| Formula | Symmetry | Theory | Remark | Result |
|---|---|---|---|---|
| Ni2AlB2 | Cmmm | PET-OMat-S (machine-learned potential) | - | unit cell volume (Z = 2) 92.47 Å³; volume per atom 9.247 Å³ |
| hexagonal TaTi₅ | P6/mmm, hexagonal | DFT-r2SCAN | - | unit cell volume (6 atoms) 103.4 Å³ |
| β-germanium(IV) nitride | - | WC | - | volume of the conventional unit cell (Z = 2) 177.2 Å³ |
| tetragonal CaLa₂Zn | P4/mmm, tetragonal | MS-PBEl | - | unit cell volume (4 atoms) 135.4 Å³ |
| orthorhombic Ba₃Ti₂O₇ | Imm2, orthorhombic | rigid-ion Morse (force field) | doubtful | conventional cell volume 342.8 Å³; number of formula units Z 2 |
| SrNiN | P4/mmm | DFT-r2SCAN | - | unit-cell volume 51.18 Å³; number of formula units Z 1; volume per atom 17.06 Å³ |
| cubic ordered Mg₀.₂₅Zn₀.₇₅Te | P4̄3m, cubic | DFT-r2SCAN | - | unit-cell volume 238.8 Å³; number of atoms in the cell 8; volume per atom 29.85 Å³ |
| monoclinic Sr₂LaRuO₆ | P2₁, monoclinic | DFT-r2SCAN | - | unit-cell volume (20 atoms) 291.0 Å³; volume per atom 14.55 Å³ |
| orthorhombic LiZrNbCu | Pmm2, orthorhombic | DFT (LDA) | - | volume of the unit cell (Z = 2) 123.4 Å³ |
| rhombohedral InBAsSb | R3m, rhombohedral | PET-OMat-S (machine-learned potential) | - | conventional cell volume (hexagonal axes, Z = 3) 264.6 Å³ |
| rhombohedral GaAlS₃ | R3̄, rhombohedral | PET-MAD-S 1.6 (machine-learned potential) | - | unit cell volume (hexagonal axes, Z = 6) 531.1 Å³ |
| K3AlF6 | R-3 | DFT (LDA) | - | unit-cell volume (hexagonal axes) 431.5 Å³; number of formula units Z 3 |